Task: estimate the r²SCAN result for Hf₃FeN (hafnium iron nitride) in Cmcm, no. 63.
Answer: conventional cell volume (Z = 4) 312.0 Å³

Q: What does rev-vdW-DF2 give for YFCl₂ in C2/c, no. 15?
A: The cell volume is 324.0 Å³ and the number of atoms in the cell is 16.

Q: What does r²SCAN give for Sr₂ScLaIr intermetallic in P4/mmm, no. 123?
A: The unit cell volume is 190.5 Å³ and the number of atoms in the cell is 5.

Task: estimate the r²SCAN result for Ni₂Pd₃ intermetallic in P4/mmm, no. 123.
Answer: cell volume 132.7 Å³ and number of atoms in the cell 10

Q: What does PET-OMat-S (machine-learned potential) give for KNaCd₂Bi₂ intermetallic in P4mm, no. 99?
A: The unit-cell volume (6 atoms) is 202.6 Å³.

Q: What does r²SCAN give for NaCaTiTaO₆ in Pc, no. 7?
A: The conventional cell volume (20 atoms) is 228.6 Å³.

Q: What does r²SCAN give for Ni₂AuSn intermetallic in P4/mmm, no. 123?
A: The unit-cell volume is 57.81 Å³ and the number of atoms in the cell is 4.

Task: estimate the r²SCAN+rVV10 result for SO₃ in P3₁, no. 144.
Answer: unit cell volume (12 atoms) 154.3 Å³ and volume per atom 12.86 Å³

Q: What does r²SCAN+rVV10 give for KNaAl₂Se₄ (potassium sodium aluminum selenide) in I422, no. 97?
A: The cell volume (16 atoms) is 386.7 Å³ and the volume per atom is 24.17 Å³.

Task: estimate the vdW-DF-cx result for Nb2S5 in I4/mmm.
Answer: conventional cell volume 473.1 Å³ and number of formula units Z 2

Task: estimate the r²SCAN+rVV10 result for Ta₃WS₈ (tantalum tungsten sulfide) in Imm2, no. 44.
Answer: unit cell volume (Z = 2) 457.7 Å³

Task: estimate the r²SCAN result for Ba2CuF6 in Cmce.
Answer: cell volume V 545.4 Å³ and number of formula units Z 4